Calculated properties

amorphous Ge2Sb2Se5
functional: r2SCAN+rVV10
remark: a learned potential made the glass
phonon contribution to the entropy at 300 K: 5.08 k_B per atom
zero-point vibrational energy: 24.8 meV per atom

melt-quenched amorphous Al-doped Ta₂O₅ (23 cation % Al)
functional: r2SCAN+rVV10
remark: a learned potential made the glass
phonon contribution to the entropy at 300 K: 2.33 k_B per atom
zero-point vibrational energy: 75.4 meV per atom